First-principles data

| crystal | symmetry | theory | remark | result |
|---|---|---|---|---|
| BaPtCuAl | R3m | DFT-r2SCAN | - | states at Fermi level with spin-orbit coupling 0.54 per eV per atom |
| iron oxide (Fe4O5) | Cmcm | DFT-HSE06 | not the ground state | energy of formation -1.6 eV/atom |